First-principles data

When Zn₂Cd₄SeTe₅ (P3m1) (-3% biaxial strain in the (0001) plane) is calculated with r2SCAN, the energy relative to the unstrained structure is 15.02 meV atom⁻¹ and the mean in-plane stress σ∥ (positive = tensile) is -2.595 GPa.

When InAlP2 (I-42d) (-3% biaxial strain in the (001) plane) is calculated with LDA, the energy relative to the unstrained structure is 14.99 meV atom⁻¹ and the mean in-plane stress σ∥ (positive = tensile) is -3.715 GPa.